DFT results

compound	space group	method	remark	result
dittmarite-type KH2NiPO5	-	DFT (PBEsol)	other calculations of this phase find no net moment	net moment 2.0 μB/formula unit
trigonal Zr2VS4Se2	P3m1	r²SCAN+D3(BJ)	another spin order may be lower	net moment per formula unit 0.98 μB
L21 Pd2HfGa	-	PBE0	-	net moment 0.00 μB/formula unit
chalcopyrite BeCN2	I-42d	HSE06 hybrid DFT	-	magnetic moment 0.00 μB per formula unit
cubic ZrRuFeAl	F-43m	TM	another spin order may be lower	total magnetic moment 0.72 μB per formula unit
monoclinic RbMgAsO4	P2_1/m	HSE06 hybrid DFT	-	M_tot per f.u. 0.00 μB
tetragonal MgIn2Te4 (magnesium indium telluride)	I-4	HSE06 hybrid DFT	-	magnetic moment 0.00 μB per formula unit
trigonal MgAl2Ge2	P-3m1	DFT (PBEsol)	-	magnetic moment 0.00 μB per formula unit